First-principles data

r²SCAN gives Mn2Ga3 (space group P-3m1) a bulk modulus of 78 GPa.
r2SCAN+rVV10 gives AsSb₂Se₃Y₆ (space group #12) a volume of 25.8 Å³ per atom.
HSE predicts that Al₂As₄SiZn (space group #31) has a formation energy of -0.43 eV per atom.
r²SCAN predicts that InIr₂Si₂ (space group #139) has a bulk modulus of 166 GPa.
r²SCAN gives Ni₂SbSn (space group #59) a states at Fermi level with spin-orbit coupling of 0.51 per eV per atom.
PET-OMat-S (machine-learned potential) predicts that I₄In₂Se (space group #139) has a lowest optical phonon at the zone centre (negative if imaginary) of 17.61 cm⁻¹.
r2SCAN+D3(BJ)-ATM gives Ba at the Rb position (Ba_Rb) in CN₅O₂Rb (space group #1) (1 of 4 replaced) (remark: doubtful: it includes the strain energy of another functional's geometry) a substitution energy of -2.39 eV.
r²SCAN predicts that InRh₂U₂ (space group #127) has a sizes of spin moments (with spin-orbit coupling, U) of 1.71 μB.
SCAN predicts that ordered SnS₁.₇₅Se₀.₂₅ (space group #160) has a mean electron effective mass of 0.41 electron masses.
r2SCAN+U gives CaFeO(AsO4) (space group C2/c) a formation energy of -2.15 eV per atom.
r²SCAN predicts that S at the Ta position (S_Ta) in Ta₂O₅ glass (mean over sites, Fermi level at the valence band's top, against orthorhombic S8 and bcc Ta) (remark: the same calculation in HSE06 failed its lab check; a learned potential made the glass) has a formation energy (charge +1) of 5.37 eV, a formation energy (charge 0) of 8.75 eV and a formation energy (charge -1) of 9.69 eV.
r²SCAN gives Ag₂LiS₄V (space group #121) an electron density of states mass of 0.63 m_e, an effective density of conduction states at 300 K of 1.3e+19 per cm³, a distance to the next conduction band of 0.65 eV, a hole mass of 1.8 m_e, a hole density of states mass of 3.9 m_e and an effective density of valence states at 300 K of 1.9e+20 per cm³.
r²SCAN gives Ca₄IrPt (space group #15) a plasma frequency of 2.68 eV, a rms Fermi velocity of 4.21 ×10⁵ m/s, a resistivity times mean free path of 30.2 ×10⁻¹⁶ Ω m², a lowest plasma frequency of 2.14 eV, a highest plasma frequency of 3.37 eV and a resistivity times mean free path along best axis of 20.6 ×10⁻¹⁶ Ω m².
r²SCAN predicts that FeP₄Si₄ (space group #1) has an elastic constant (C45) of 12.0 GPa, an elastic constant (C46) of -9.5 GPa and an elastic constant (C56) of -0.3 GPa.
r2SCAN shifted to the HSE06 gap gives ordered KHg₀.₅Cd₀.₅F₃ (space group #14) a refractive index at long wavelengths of 1.54, an electronic permittivity of 2.36, a refractive index at 589 nm of 1.55, a birefringence at long wavelengths of 0.002, a birefringence at 589 nm of 0.002 and a Abbe number of 47.
r2SCAN+U, harmonic gives MoO₆Ra₂Sr (space group #12) (element: Sr) a lowest optical phonon at Γ (negative if imaginary) by r2SCAN+U of 31 cm⁻¹, a highest phonon at Γ without the LO shift by r2SCAN+U of 785 cm⁻¹, a lowest phonon among the waves that double the cell (negative if imaginary) by r2SCAN+U of 35 cm⁻¹, a most imaginary phonon (negative, or 0 if there is none) by r2SCAN+U of 0 cm⁻¹, a top of the phonon spectrum by r2SCAN+U of 786 cm⁻¹ and a mean phonon frequency by r2SCAN+U of 268 cm⁻¹.
r2SCAN+U gives BaH₂O₁₄Se₄V₂ (space group #14) an effective density of valence states at 300 K of 2.7e+20 per cm³, a distance to the next valence band of its spin of 0.00 eV and a distance to the valence top of the other spin of 1.47 eV.
r2SCAN with HSE06 band edges predicts that Si at the Sb position (Si_Sb) in GaMg₂N₄Sb (space group #31) (remark: further charges may be stable) has a transition level above valence band (0/-1) of 1.15 eV and a transition level below conduction band (0/-1) of 1.49 eV.
r2SCAN+rVV10 with HSE06 band edges predicts that P4₁2₁2 SiO₂ (100) on a P4̄m2 Ga₂AsP (100) [zincblende (110)] substrate has a valence offset (film less substrate) of -3.29 eV and a conduction offset (film less substrate) of 2.51 eV.
r²SCAN predicts that Rh₄RuTa₅ (space group #123) has a field gradient Vzz (Ru) of 6.72 ×10²¹ V/m², a field gradient's asymmetry (Ru) of 0.00, a quadrupole coupling size (Ru) of 74.7 MHz and a highest NQR line (Ru) of 22.4 MHz.
PET-OMat-S (machine-learned potential) predicts that Cd5Li4 (space group I4/mmm) has a shear modulus (Hill average) of 10.68 GPa, a Young's modulus (Hill average) of 28.84 GPa, an elastic constant C11 of 65.21 GPa, an elastic constant C12 of 0.27 GPa, an elastic constant C13 of 25.68 GPa and an elastic constant C33 of 58.44 GPa.
r2SCAN+rVV10 predicts that BeSc₂Si₃ (space group #191) has a volume of 15.6 Å³ per atom.
B3LYP predicts that terbium indate (space group #185) (single point on the r2SCAN geometry) (remark: 4f levels left out) has a computed least direct gap of 4.11 eV.
r²SCAN gives hole self-trapping in O₆Sc₂W (space group #136) a trapping energy of 0.43 eV, a level above valence band of 1.57 eV, a distortion energy of 1.14 eV and a hopping barrier of 0.31 eV.